Computed values

Crystal; Symmetry; Method; Result
magnesium indium bromide (MgInBr3); R-3, rhombohedral; r²SCAN+rVV10; "conventional cell volume (hexagonal axes) 945.3 Å³; number of atoms in the cell 30; volume per atom 31.51 Å³"
cadmium mercury sulfide (Cd2HgS3); I-4m2, tetragonal; SevenNet-0 (machine-learned potential); "conventional cell volume (12 atoms) 318.7 Å³; volume per atom 26.56 Å³"
copper nickel sulfide (CuNiS6); P2_12_12, orthorhombic; r²SCAN+rVV10; conventional cell volume (16 atoms) 271.0 Å³
lanthanum mercury sulfide (LaHgS2); Pmma, orthorhombic; r2SCAN; "conventional cell volume (Z = 2) 203.1 Å³; volume per atom 25.39 Å³"
yttrium zirconium nitride (YZr5N6); C2/m, monoclinic; r2SCAN; "conventional cell volume 297.6 Å³; number of formula units Z 2"
Sm5MgBi3; P63/mcm; PBEsol; "conventional cell volume 502.7 Å³; number of formula units Z 2"
Co2CuSn intermetallic; Amm2, orthorhombic; PET-OMat-S (machine-learned potential); "conventional cell volume 212.9 Å³; number of atoms in the cell 16"
Cu3SSe2; P4/nmm; rev-vdW-DF2; "conventional cell volume 218.5 Å³; number of atoms in the cell 12"
zinc cadmium selenide (ZnCd3Se4); P-43m, cubic; PBEsol; "conventional cell volume 212.6 Å³; number of formula units Z 1"
La2YSb3O8I2; I4mm, tetragonal; HSE06; "conventional cell volume 588.0 Å³; number of atoms in the cell 32"
zirconium palladium silicide (ZrPd2Si2); I4/mmm, tetragonal; MACE-MPA-0 (machine-learned potential); "conventional cell volume 157.6 Å³; number of atoms in the cell 10; volume per atom 15.76 Å³"
hafnium zirconium titanium nitride (Hf2ZrTiN4); P4mm, tetragonal; PBEsol; conventional cell volume (8 atoms) 88.61 Å³